r²SCAN+rVV10 shifted to the HSE06 gap run on C4H6N2O3 (P2_12_12_1) finished: onset of direct absorption at 1 per μm = 4.99 eV, theoretical onset above band gap = 0.05 eV, onset of direct absorption at 10 per μm = 5.38 eV, direct absorption at 589 nm = 0.00 per μm, efficiency of an ideal solar cell 0.5 μm thick by direct absorption = 0.0 %
r²SCAN+rVV10 shifted to the HSE06 gap run on ordered Cs0.25Rb0.25K0.5H (I4/mmm) finished: onset of direct absorption at 1 per μm = 3.43 eV, theoretical onset above band gap = 0.12 eV, onset of direct absorption at 10 per μm = 4.13 eV, direct absorption at 589 nm = 0.00 per μm, efficiency of an ideal solar cell 0.5 μm thick by direct absorption = 1.6 %
r²SCAN+rVV10 shifted to the HSE06 gap run on C15H10N2S (P-1) finished: onset of direct absorption at 1 per μm = 3.57 eV, theoretical onset above band gap = 0.18 eV, onset of direct absorption at 10 per μm = 3.67 eV, direct absorption at 589 nm = 0.00 per μm, efficiency of an ideal solar cell 0.5 μm thick by direct absorption = 1.0 %
r²SCAN+rVV10 shifted to the HSE06 gap run on Hg2SiF6 (P-1) finished: onset of direct absorption at 1 per μm = 4.10 eV, theoretical onset above band gap = 0.00 eV, onset of direct absorption at 10 per μm = 4.22 eV, direct absorption at 589 nm = 0.00 per μm, efficiency of an ideal solar cell 0.5 μm thick by direct absorption = 0.0 %
r²SCAN+U shifted to the HSE06 gap run on manganese titanate (MnTiO3) (C2/m) finished: onset of direct absorption at 1 per μm = 4.03 eV, theoretical onset above band gap = 0.30 eV, onset of direct absorption at 10 per μm = 4.26 eV, direct absorption at 589 nm = 0.00 per μm, efficiency of an ideal solar cell 0.5 μm thick by direct absorption = 0.1 %
r²SCAN+U shifted to the HSE06 gap run on K3MgV2F9 (P-3m1) finished: onset of direct absorption at 1 per μm = 5.82 eV, theoretical onset above band gap = 1.87 eV, onset of direct absorption at 10 per μm = 5.85 eV, direct absorption at 589 nm = 0.00 per μm, efficiency of an ideal solar cell 0.5 μm thick by direct absorption = 0.0 %
r²SCAN shifted to the HSE06 gap run on Li2InIO6 (R3) finished: onset of direct absorption at 1 per μm = 3.97 eV, theoretical onset above band gap = 0.51 eV, onset of direct absorption at 10 per μm = 4.69 eV, direct absorption at 589 nm = 0.00 per μm, efficiency of an ideal solar cell 0.5 μm thick by direct absorption = 0.3 %
r²SCAN shifted to the HSE06 gap with spin–orbit coupling run on RbPb2F5 (Immm) finished: onset of direct absorption at 1 per μm = 4.98 eV, theoretical onset above band gap = 0.14 eV, onset of direct absorption at 10 per μm = 5.05 eV, direct absorption at 589 nm = 0.00 per μm, efficiency of an ideal solar cell 0.5 μm thick by direct absorption = 0.0 %
r²SCAN shifted to the HSE06 gap run on NaBaP3O9 (P2_12_12_1) finished: onset of direct absorption at 1 per μm = 8.22 eV, theoretical onset above band gap = 0.77 eV, onset of direct absorption at 10 per μm = 9.08 eV, direct absorption at 589 nm = 0.00 per μm, efficiency of an ideal solar cell 0.5 μm thick by direct absorption = 0.0 %
r²SCAN+rVV10 shifted to the HSE06 gap run on ordered Rb0.5K0.5AlBr4 (R-3) finished: onset of direct absorption at 1 per μm = 5.84 eV, theoretical onset above band gap = 0.20 eV, onset of direct absorption at 10 per μm = 6.52 eV, direct absorption at 589 nm = 0.00 per μm, efficiency of an ideal solar cell 0.5 μm thick by direct absorption = 0.0 %
r²SCAN+rVV10 shifted to the HSE06 gap run on C5H4N2O5Sr (P21/c) finished: onset of direct absorption at 1 per μm = 4.85 eV, theoretical onset above band gap = 0.10 eV, onset of direct absorption at 10 per μm = 4.94 eV, direct absorption at 589 nm = 0.00 per μm, efficiency of an ideal solar cell 0.5 μm thick by direct absorption = 0.0 %
r²SCAN shifted to the HSE06 gap run on BaAcNpO6 (P-31c) finished: onset of direct absorption at 1 per μm = 3.34 eV, theoretical onset above band gap = 0.25 eV, onset of direct absorption at 10 per μm = 4.25 eV, direct absorption at 589 nm = 0.00 per μm, efficiency of an ideal solar cell 0.5 μm thick by direct absorption = 1.9 %
r²SCAN shifted to the HSE06 gap run on KPaUO6 (Imma) finished: onset of direct absorption at 1 per μm = 4.43 eV, theoretical onset above band gap = 0.64 eV, onset of direct absorption at 10 per μm = 4.54 eV, direct absorption at 589 nm = 0.00 per μm, efficiency of an ideal solar cell 0.5 μm thick by direct absorption = 0.0 %
r²SCAN+U shifted to the HSE06 gap run on Co2Te3O8 (C2/c) finished: onset of direct absorption at 1 per μm = 4.19 eV, theoretical onset above band gap = 0.15 eV, onset of direct absorption at 10 per μm = 4.66 eV, direct absorption at 589 nm = 0.00 per μm, efficiency of an ideal solar cell 0.5 μm thick by direct absorption = 0.0 %
r²SCAN+U shifted to the HSE06 gap run on BaSm2CoO5 (Immm) (remark: 4f levels left out) finished: onset of direct absorption at 1 per μm = 3.82 eV, theoretical onset above band gap = 0.73 eV, onset of direct absorption at 10 per μm = 5.14 eV, direct absorption at 589 nm = 0.00 per μm, efficiency of an ideal solar cell 0.5 μm thick by direct absorption = 0.5 %
r²SCAN+U shifted to the HSE06 gap run on ZnCrP2O7 (P-1) finished: onset of direct absorption at 1 per μm = 4.86 eV, theoretical onset above band gap = 0.58 eV, onset of direct absorption at 10 per μm = 7.83 eV, direct absorption at 589 nm = 0.00 per μm, efficiency of an ideal solar cell 0.5 μm thick by direct absorption = 0.0 %